Simulation summary

B₃₂BrCu₂Li₆Ti₁₂ [R3̄m]; r²SCAN; energy of formation: -0.84 eV per atom
BeTe₆Zn₅ [P3m1]; LAK (remark: doubtful: it includes the strain energy of another functional's geometry); energy of formation: -0.53 eV per atom
Al₂InLi₃S₆ [I4̄]; r²SCAN; energy of formation: -1.38 eV per atom
ordered Sr₀.₅Ca₀.₅Sn₃ [P4/mmm]; r²SCAN; energy of formation: -0.36 eV per atom
AlCuRu₂Sc₄ [R3̄m]; r²SCAN; energy of formation: -0.51 eV per atom
CoMgMn₂ [F4̄3m]; optB88-vdW (remark: not the ground state; doubtful: it includes the strain energy of another functional's geometry); energy of formation: 0.31 eV per atom
Br₃SbSr₃ [Pm3̄m]; r²SCAN; energy of formation: -2.04 eV per atom
Be₂Cd₂HgS₆Zn [Cm]; LAK (remark: doubtful: it includes the strain energy of another functional's geometry); energy of formation: -0.77 eV per atom
Co₃Ni₃Pd₂ [P3m1]; SevenNet-l3i5 (machine-learned potential); energy of formation: 0.07 eV per atom
K3RbAg2Sb2 [Pm]; PBEsol; energy of formation: -0.37 eV per atom
Cl₆Cs₂KV [Fm3̄m]; PBEsol; energy of formation: -1.77 eV per atom
BaGe₇P₁₂ [R3̄]; SCAN+rVV10 (remark: doubtful: it includes the strain energy of another functional's geometry); energy of formation: -0.21 eV per atom
monoclinic lithium zirconium oxide; r²SCAN; energy of formation: -2.97 eV per atom [lab value: formation enthalpy = -1762.3 kJ/mol, or -3.0442 eV/atom (298 K)]
MgN₄Ti₂W [P6₃/mmc]; r²SCAN; energy of formation: -1.27 eV per atom
KNa₂Sb [Fm3̄m]; r²SCAN+rVV10; energy of formation: -0.59 eV per atom
Fr2KTlCl6 [Fm-3m]; r²SCAN+rVV10; energy of formation: -1.82 eV per atom
Cu2Sc4AsPSe4 [C222]; r²SCAN; energy of formation: -1.15 eV per atom
Be₃Cu₂Te₄ [Pm]; r²SCAN+rVV10; energy of formation: -0.24 eV per atom
NaB15 [Imma]; revPBE+D3; energy of formation: -0.06 eV per atom
Sc6MnZnN2 [R32]; r²SCAN; energy of formation: -1.00 eV per atom
C₄H₆N₂S₃ [P2₁/c]; LDA (remark: doubtful: it includes the strain energy of another functional's geometry); energy of formation: -0.09 eV per atom
CaCrF₅ [P2₁/c]; r²SCAN+U; energy of formation: -3.56 eV per atom
ZnCd7S2Se4Te2 [Imm2]; MACE-MPA-0 (machine-learned potential); energy of formation: -0.56 eV per atom
RuZn₂ [I4₁/amd]; r²SCAN; energy of formation: -0.09 eV per atom